Simulation summary

tantalum diselenide (TaSe2) [R-3m, No. 166]; r²SCAN+rVV10; isochoric heat capacity (50 K) 23.1 J/(mol K); isochoric heat capacity (100 K) 49.5 J/(mol K); isochoric heat capacity (200 K) 66.6 J/(mol K); isochoric heat capacity (298 K) 71.1 J/(mol K)
K3BiO3 [I-43m, No. 217]; DFT-r2SCAN; isochoric heat capacity (50 K) 51.1 J/(mol K); isochoric heat capacity (100 K) 98.7 J/(mol K); isochoric heat capacity (200 K) 140.0 J/(mol K); isochoric heat capacity (298 K) 155.4 J/(mol K); isochoric heat capacity (600 K) 169.4 J/(mol K); isochoric heat capacity (1000 K) 172.9 J/(mol K)
Zn4P6ON12 [I-43m, No. 217]; DFT-r2SCAN; isochoric heat capacity (50 K) 32 J/(mol K); isochoric heat capacity (100 K) 113 J/(mol K); isochoric heat capacity (200 K) 244 J/(mol K); isochoric heat capacity (298 K) 338 J/(mol K); isochoric heat capacity (600 K) 481 J/(mol K); isochoric heat capacity (1000 K) 536 J/(mol K)
BiInTe [Pnma, No. 62]; r²SCAN+rVV10; isochoric heat capacity (50 K) 42.9 J/(mol K); isochoric heat capacity (100 K) 62.7 J/(mol K); isochoric heat capacity (200 K) 71.4 J/(mol K); isochoric heat capacity (298 K) 73.2 J/(mol K); isochoric heat capacity (600 K) 74.4 J/(mol K); isochoric heat capacity (1000 K) 74.7 J/(mol K)
Ir3Si2 [P-3m1]; DFT-r2SCAN; isochoric heat capacity (50 K) 27.5 J/(mol K); isochoric heat capacity (100 K) 63.0 J/(mol K); isochoric heat capacity (200 K) 98.0 J/(mol K); isochoric heat capacity (298 K) 110.5 J/(mol K); isochoric heat capacity (600 K) 121.0 J/(mol K); isochoric heat capacity (1000 K) 123.5 J/(mol K)
Ti6Ni7Al16 [Fm-3m]; DFT-r2SCAN; isochoric heat capacity (50 K) 78 J/(mol K); isochoric heat capacity (100 K) 287 J/(mol K); isochoric heat capacity (200 K) 539 J/(mol K); isochoric heat capacity (298 K) 629 J/(mol K); isochoric heat capacity (600 K) 699 J/(mol K); isochoric heat capacity (1000 K) 713 J/(mol K)
potassium tetrafluoroaurate (KAuF4) [I4/mcm, No. 140]; DFT-r2SCAN; isochoric heat capacity (50 K) 43.2 J/(mol K); isochoric heat capacity (100 K) 79.2 J/(mol K); isochoric heat capacity (200 K) 112.8 J/(mol K); isochoric heat capacity (298 K) 128.4 J/(mol K); isochoric heat capacity (600 K) 143.4 J/(mol K); isochoric heat capacity (1000 K) 147.0 J/(mol K)
NiTe6O13 [R-3]; r²SCAN+U; isochoric heat capacity (50 K) 82 J/(mol K); isochoric heat capacity (100 K) 190 J/(mol K); isochoric heat capacity (200 K) 324 J/(mol K); isochoric heat capacity (298 K) 394 J/(mol K); isochoric heat capacity (600 K) 466 J/(mol K); isochoric heat capacity (1000 K) 486 J/(mol K)
KBiP2S6 [P21, No. 4]; DFT-r2SCAN; isochoric heat capacity (50 K) 73 J/(mol K); isochoric heat capacity (100 K) 134 J/(mol K); isochoric heat capacity (200 K) 191 J/(mol K); isochoric heat capacity (298 K) 216 J/(mol K); isochoric heat capacity (600 K) 240 J/(mol K); isochoric heat capacity (1000 K) 246 J/(mol K)
pyrochlore gadolinium iridate (Gd2Ir2O7); DFT-r2SCAN; isochoric heat capacity (50 K) 38 J/(mol K); isochoric heat capacity (100 K) 91 J/(mol K); isochoric heat capacity (200 K) 169 J/(mol K); isochoric heat capacity (298 K) 212 J/(mol K); isochoric heat capacity (600 K) 255 J/(mol K); isochoric heat capacity (1000 K) 267 J/(mol K)
Cu2CdGeTe2Se2 [Fmm2, No. 42]; r²SCAN+rVV10; isochoric heat capacity (50 K) 82.4 J/(mol K); isochoric heat capacity (100 K) 144.8 J/(mol K); isochoric heat capacity (200 K) 182.4 J/(mol K); isochoric heat capacity (298 K) 191.2 J/(mol K); isochoric heat capacity (600 K) 197.6 J/(mol K); isochoric heat capacity (1000 K) 198.4 J/(mol K)
Ba3Sn2O7 [I4/mmm, No. 139]; DFT-r2SCAN; isochoric heat capacity (50 K) 56 J/(mol K); isochoric heat capacity (100 K) 133 J/(mol K); isochoric heat capacity (200 K) 216 J/(mol K); isochoric heat capacity (298 K) 251 J/(mol K); isochoric heat capacity (600 K) 284 J/(mol K); isochoric heat capacity (1000 K) 294 J/(mol K)
La(SeO3)F [P-1, No. 2]; DFT-r2SCAN; isochoric heat capacity (50 K) 37.8 J/(mol K); isochoric heat capacity (100 K) 70.8 J/(mol K); isochoric heat capacity (200 K) 104.4 J/(mol K); isochoric heat capacity (298 K) 121.2 J/(mol K); isochoric heat capacity (600 K) 140.4 J/(mol K); isochoric heat capacity (1000 K) 145.8 J/(mol K)
NdPt5 [P6/mmm, No. 191]; DFT-r2SCAN; isochoric heat capacity (50 K) 73.8 J/(mol K); isochoric heat capacity (100 K) 118.2 J/(mol K); isochoric heat capacity (200 K) 140.4 J/(mol K); isochoric heat capacity (298 K) 145.2 J/(mol K); isochoric heat capacity (600 K) 148.8 J/(mol K); isochoric heat capacity (1000 K) 149.4 J/(mol K)
Zn2CoO4 [P4122]; r²SCAN+U; isochoric heat capacity (50 K) 15.4 J/(mol K); isochoric heat capacity (100 K) 48.3 J/(mol K); isochoric heat capacity (200 K) 102.2 J/(mol K); isochoric heat capacity (298 K) 132.3 J/(mol K); isochoric heat capacity (600 K) 161.7 J/(mol K); isochoric heat capacity (1000 K) 169.4 J/(mol K)
BaAu2SnSe4 [I222, No. 23]; r²SCAN+rVV10; isochoric heat capacity (50 K) 103.2 J/(mol K); isochoric heat capacity (100 K) 154.4 J/(mol K); isochoric heat capacity (200 K) 184.8 J/(mol K); isochoric heat capacity (298 K) 192.8 J/(mol K); isochoric heat capacity (600 K) 197.6 J/(mol K); isochoric heat capacity (1000 K) 199.2 J/(mol K)
BaCuP2O7 [P-1, No. 2]; DFT-r2SCAN; isochoric heat capacity (50 K) 37 J/(mol K); isochoric heat capacity (100 K) 85 J/(mol K); isochoric heat capacity (200 K) 146 J/(mol K); isochoric heat capacity (298 K) 184 J/(mol K); isochoric heat capacity (600 K) 239 J/(mol K); isochoric heat capacity (1000 K) 260 J/(mol K)
Cs2BeSe2 [Cmmm]; r²SCAN+rVV10; isochoric heat capacity (50 K) 74.5 J/(mol K); isochoric heat capacity (100 K) 94.5 J/(mol K); isochoric heat capacity (200 K) 109.0 J/(mol K); isochoric heat capacity (298 K) 114.5 J/(mol K); isochoric heat capacity (600 K) 121.0 J/(mol K); isochoric heat capacity (1000 K) 123.0 J/(mol K)
KGd(CO3)2 [C2/c, No. 15]; DFT-r2SCAN; isochoric heat capacity (50 K) 43 J/(mol K); isochoric heat capacity (100 K) 94 J/(mol K); isochoric heat capacity (200 K) 138 J/(mol K); isochoric heat capacity (298 K) 163 J/(mol K); isochoric heat capacity (600 K) 208 J/(mol K); isochoric heat capacity (1000 K) 231 J/(mol K)
NaZnHSe [R-3m, No. 166]; DFT-r2SCAN; isochoric heat capacity (50 K) 28.8 J/(mol K); isochoric heat capacity (100 K) 54.8 J/(mol K); isochoric heat capacity (200 K) 72.0 J/(mol K); isochoric heat capacity (298 K) 80.0 J/(mol K); isochoric heat capacity (600 K) 90.4 J/(mol K); isochoric heat capacity (1000 K) 95.6 J/(mol K)
Sr2CoWO6 [P21/c]; r²SCAN+U; isochoric heat capacity (50 K) 40 J/(mol K); isochoric heat capacity (100 K) 98 J/(mol K); isochoric heat capacity (200 K) 166 J/(mol K); isochoric heat capacity (298 K) 200 J/(mol K); isochoric heat capacity (600 K) 234 J/(mol K); isochoric heat capacity (1000 K) 244 J/(mol K)
Th2N2Te [I4/mmm, No. 139]; DFT-r2SCAN; isochoric heat capacity (50 K) 39.5 J/(mol K); isochoric heat capacity (100 K) 65.5 J/(mol K); isochoric heat capacity (200 K) 92.5 J/(mol K); isochoric heat capacity (298 K) 106.0 J/(mol K); isochoric heat capacity (600 K) 119.0 J/(mol K); isochoric heat capacity (1000 K) 122.5 J/(mol K)
Sr2CaP2 [Cmc21, No. 36]; r²SCAN+rVV10; isochoric heat capacity (50 K) 39.5 J/(mol K); isochoric heat capacity (100 K) 80.5 J/(mol K); isochoric heat capacity (200 K) 109.5 J/(mol K); isochoric heat capacity (298 K) 117.5 J/(mol K); isochoric heat capacity (600 K) 123.0 J/(mol K); isochoric heat capacity (1000 K) 124.0 J/(mol K)
V2O2F3 [P-1, No. 2]; r²SCAN+U; isochoric heat capacity (50 K) 11.9 J/(mol K); isochoric heat capacity (100 K) 48.3 J/(mol K); isochoric heat capacity (200 K) 107.1 J/(mol K); isochoric heat capacity (298 K) 135.8 J/(mol K); isochoric heat capacity (600 K) 163.1 J/(mol K); isochoric heat capacity (1000 K) 170.1 J/(mol K)
clinopyroxene NaFeGe2O6; r²SCAN+U; isochoric heat capacity (50 K) 26 J/(mol K); isochoric heat capacity (100 K) 79 J/(mol K); isochoric heat capacity (200 K) 149 J/(mol K); isochoric heat capacity (298 K) 185 J/(mol K); isochoric heat capacity (600 K) 228 J/(mol K); isochoric heat capacity (1000 K) 241 J/(mol K)
Gd3AlO [Pm-3m]; DFT-r2SCAN; isochoric heat capacity (50 K) 44.0 J/(mol K); isochoric heat capacity (100 K) 79.5 J/(mol K); isochoric heat capacity (200 K) 106.5 J/(mol K); isochoric heat capacity (298 K) 115.5 J/(mol K); isochoric heat capacity (600 K) 122.0 J/(mol K); isochoric heat capacity (1000 K) 124.0 J/(mol K)
Cs2HPO4·2H2O [P21/c]; DFT-r2SCAN; isochoric heat capacity (50 K) 71 J/(mol K); isochoric heat capacity (100 K) 116 J/(mol K); isochoric heat capacity (200 K) 164 J/(mol K); isochoric heat capacity (298 K) 199 J/(mol K); isochoric heat capacity (600 K) 260 J/(mol K); isochoric heat capacity (1000 K) 295 J/(mol K)
magnesium nitride (Mg3N2) [P63/mmc, No. 194]; DFT-r2SCAN; isochoric heat capacity (50 K) 7.0 J/(mol K); isochoric heat capacity (100 K) 28.5 J/(mol K); isochoric heat capacity (200 K) 70.5 J/(mol K); isochoric heat capacity (298 K) 93.0 J/(mol K); isochoric heat capacity (600 K) 115.0 J/(mol K); isochoric heat capacity (1000 K) 121.0 J/(mol K); vs lab value: Mg3N2 (Ia-3): heat capacity 104.6 J/(mol K) (298 K)
Zr2Pt2InSb [I-42d, No. 122]; DFT-r2SCAN; isochoric heat capacity (50 K) 47.4 J/(mol K); isochoric heat capacity (100 K) 103.2 J/(mol K); isochoric heat capacity (200 K) 135.6 J/(mol K); isochoric heat capacity (298 K) 142.8 J/(mol K); isochoric heat capacity (600 K) 148.2 J/(mol K); isochoric heat capacity (1000 K) 148.8 J/(mol K)
MgGe(PO4)2 [C2/m, No. 12]; DFT-r2SCAN; isochoric heat capacity (50 K) 14 J/(mol K); isochoric heat capacity (100 K) 59 J/(mol K); isochoric heat capacity (200 K) 138 J/(mol K); isochoric heat capacity (298 K) 187 J/(mol K); isochoric heat capacity (600 K) 256 J/(mol K); isochoric heat capacity (1000 K) 282 J/(mol K)
SbBrO2F6 [P2/c, No. 13]; r²SCAN+rVV10; isochoric heat capacity (50 K) 62 J/(mol K); isochoric heat capacity (100 K) 116 J/(mol K); isochoric heat capacity (200 K) 171 J/(mol K); isochoric heat capacity (298 K) 200 J/(mol K); isochoric heat capacity (600 K) 232 J/(mol K); isochoric heat capacity (1000 K) 243 J/(mol K)
thorium diselenide (ThSe2) [Pnma, No. 62]; r²SCAN+rVV10; isochoric heat capacity (50 K) 31.5 J/(mol K); isochoric heat capacity (100 K) 56.7 J/(mol K); isochoric heat capacity (200 K) 69.3 J/(mol K); isochoric heat capacity (298 K) 72.3 J/(mol K); isochoric heat capacity (600 K) 74.1 J/(mol K); isochoric heat capacity (1000 K) 74.7 J/(mol K)